Computed values

When SrNiPdAl5 [Imm2] is calculated with r2SCAN (remark: metallic, and in good metals electrons carry most of the heat), the bulk-to-shear modulus ratio is 1.54, the longitudinal speed of sound is 5.90 km/s, the shear sound velocity is 3.48 km/s, the v$_m$ is 3.85 km/s, the T$_D$ is 436 K and the glass limit of κ$_{lat}$ is 1.0 W/m-K.

When CsLiReCl$_6$ [P312, No. 149] is calculated with r²SCAN+rVV10 shifted to the HSE06 gap, the RI at 589 nm (polarization ⊥ c) is 1.80 and the refractive index n$_c$ at 589 nm is 1.79.

We ran r²SCAN+rVV10 on AuGeTe$_4$ [C2/m, No. 12] and found that its R(450 nm) is 72 %, its R(550 nm) is 79 %, its R(633 nm) is 83 % and its R(650 nm) is 83 %.

When ZrCo$_4$Si$_2$ [P4$_2$/mnm, No. 136] is calculated with r2SCAN, the bare plasma frequency ω$_{pl}$ is 3.29 eV, the root-mean-square Fermi velocity is 2.68 ×10⁵ m/s, the interconnect figure of merit ρλ is 14.6 ×10⁻¹⁶ Ω m², the smallest principal plasma frequency is 3.26 eV, the largest principal plasma frequency is 3.35 eV and the resistivity–mean free path product along the best axis is 14.5 ×10⁻¹⁶ Ω m².